{"formula": "VCoSi", "sg": "Pnma", "case": "neutral cobalt vacancy, at the Co-rich extreme", "xc": "r2SCAN", "formation energy [eV]": 2.02}
{"formula": "Ba₅In₄Te₄S₇", "sg": "Imm2", "case": "neutral barium vacancy, 2a site (0, 0, 0), Ba-rich conditions", "xc": "r2SCAN+rVV10", "formation energy [eV]": 7.00}
{"formula": "tetragonal Mo₅Si₃", "case": "neutral silicon vacancy, 4a site (0, 0, 0.25), Si-rich conditions", "xc": "r2SCAN", "formation energy [eV]": 2.54}
{"formula": "CuGePSe", "sg": "R3m", "case": "neutral selenium antisite on the copper site, 28-atom supercell, referenced to the pure elements", "xc": "PBEsol", "formation energy [eV]": 2.25}